Computed values

Calculations on Be3 Ni1 (space group Pm3̄m) with PBEsol yield a unit-cell volume (Z = 1) of 33.27 Å³.